compound & symmetry & functional & remark & result \\
\hline
barite-type PbSO4 & - & r2SCAN+D3 & - & volume of the conventional unit cell (Z = 4) 315.1 Å³ \\
Sn4Ag3Au & P2/m & GGA-PBEsol & - & conventional cell volume 178.7 Å³; number of formula units Z 1 \\
Hf2N2S & I4/mmm & r2SCAN meta-GGA & - & volume of the conventional unit cell (10 atoms) 199.9 Å³; volume per atom 19.99 Å³ \\
GaLa2Ge3 & C2 & SevenNet-0 (machine-learned potential) & doubtful: it relaxed to a cell whose proportions differ from the given one's by over 8% & conventional cell volume (Z = 2) 287.7 Å³ \\
ZnNiTa & Pmma & r2SCAN meta-GGA & - & unit cell volume (Z = 2) 83.28 Å³ \\
ZnLi3 & Fm-3m & PET-OMAD-S (machine-learned potential) & - & unit cell volume 253.6 Å³; number of formula units Z 4 \\
CdCN2 & R-3m & r2SCAN+D4 & - & unit cell volume (hexagonal axes, 12 atoms) 156.5 Å³ \\
KCuSe & P21/c & r2SCAN+rVV10 & - & cell volume (12 atoms) 291.4 Å³ \\
Pd6Fe2V & Fmmm & r2SCAN meta-GGA & doubtful & cell volume (Z = 4) 514.5 Å³ \\
ScBi2AlGaN5 & Cm & DFT-LDA & - & unit cell volume (20 atoms) 288.2 Å³ \\
Ca5La2O8 & Immm & r2SCAN meta-GGA & - & unit cell volume (Z = 2) 478.2 Å³ \\
AlZnPTe & R3m & OFR2 & - & unit cell volume (hexagonal axes) 284.6 Å³; number of atoms in the cell 12; volume per atom 23.71 Å³ \\